First-principles data

## C6H4S4 (space group P-1)
GW (G₀W₀@r2SCAN) results
computed E_gap: 3.62 eV